{"compound": "CaSc2Se4", "space_group": "P2/m", "method": "derived from AMSET without the carriers' screening of phonons (r²SCAN's bands fitted to HSE06's, with spin-orbit coupling), and from the phonons' Boltzmann equation (r²SCAN+rVV10)", "peak n-type ZT at 300 K with the calculated lattice thermal conductivity": 0.02}